Computed values

According to HSE06, Cd₇MgS₆Se₂ (P3m1) has a unit-cell volume of 416.8 Å³, a number of formula units Z of 1 and a volume per atom of 26.05 Å³.
At the r2SCAN level, GaBO₃ (gallium orthoborate) (Pnma) shows a unit-cell volume of 177.0 Å³ and a number of atoms in the cell of 20.
At the PBEsol+D3(BJ) level, Al7P3Sb4 (Imm2) shows a unit-cell volume (28 atoms) of 694.1 Å³ and a volume per atom of 24.79 Å³.
According to r2SCAN, IrNbSi (F4̄3m) has a unit-cell volume of 207.5 Å³ and a number of formula units Z of 4.
According to LDA, AuC₂MnO₆ (R3̄) has a unit-cell volume (hexagonal axes, Z = 3) of 306.2 Å³.
At the rev-vdW-DF2 level, CuC₂N₃ (copper(I) dicyanamide) (Cmcm) shows a unit-cell volume (Z = 4) of 322.0 Å³.
At the PET-OMat-S (machine-learned potential) level, FeSeTe (Pmn2₁) shows a unit-cell volume of 113.4 Å³ and a number of formula units Z of 2.
At the PET-OMAD-S (machine-learned potential) level, Ag₂CdSe₂SiTe₂ (Fmm2) shows a unit-cell volume of 888.4 Å³, a number of formula units Z of 4 and a volume per atom of 27.76 Å³.
At the PET-OMat-S (machine-learned potential) level, CoNiPI (P3m1) shows a unit-cell volume (Z = 1) of 80.82 Å³.
According to HSE06, GdO₆Rb₃Sc₂ (C2/m) has a unit-cell volume of 375.4 Å³, a number of atoms in the cell of 24 and a volume per atom of 15.64 Å³.
According to r2SCAN, Ga₄Mg₇ (P6̄m2) has a unit-cell volume of 219.9 Å³, a number of formula units Z of 1 and a volume per atom of 19.99 Å³.
At the r2SCAN+rVV10 level, FrPu2Cl7 (Cmmm) shows a unit-cell volume of 657.2 Å³ and a number of formula units Z of 2.